Simulation summary

Formula  Space group  Method  Result
Tl3MgIn3Br8  No. 166  r2SCAN with spin–orbit coupling  split-off energy Δso 0.059 eV; valence-band spin splitting Δv 0.00 meV; valence-band spin-splitting coefficient α 0.00 eV Å; conduction-band spin splitting 0.00 meV; spin-splitting coefficient α for conduction electrons 0.00 eV Å
ZnBeSe2  No. 115  r2SCAN with spin–orbit coupling  split-off energy Δso 0.39 eV; valence-band spin splitting Δv 0.00 meV; conduction-band spin splitting 0.00 meV
Li3(NH3)12AsSe4  No. 217  r2SCAN with spin–orbit coupling  split-off energy Δso 0.19 eV; valence-band spin splitting Δv 0.00 meV; conduction-band spin splitting 0.00 meV
ZnGa2SiAs4  I-42m  r2SCAN with spin–orbit coupling  split-off energy Δso 0.30 eV; valence-band spin splitting Δv 1 meV; valence-band spin-splitting coefficient α 0.15 eV Å; conduction-band spin splitting 0.00 meV
Ba2SeBr2  No. 166  r2SCAN with spin–orbit coupling  split-off energy Δso 0.38 eV; valence-band spin splitting Δv 0.00 meV; valence-band spin-splitting coefficient α 0.00 eV Å; conduction-band spin splitting 0.00 meV; spin-splitting coefficient α for conduction electrons 0.00 eV Å
RbBaPaO4  No. 107  r2SCAN with spin–orbit coupling  split-off energy Δso 1.25 eV; valence-band spin splitting Δv 78 meV; valence-band spin-splitting coefficient α 0.39 eV Å; conduction-band spin splitting 49 meV; spin-splitting coefficient α for conduction electrons 0.17 eV Å
MgHgSe2  P3m1  r2SCAN with spin–orbit coupling  split-off energy Δso 0.33 eV; valence-band spin splitting Δv 7 meV; valence-band spin-splitting coefficient α 0.09 eV Å; conduction-band spin splitting 6 meV; spin-splitting coefficient α for conduction electrons 0.51 eV Å
RbNaPdF6  No. 149  r2SCAN with spin–orbit coupling  split-off energy Δso 0.21 eV; valence-band spin splitting Δv 6 meV; conduction-band spin splitting 6 meV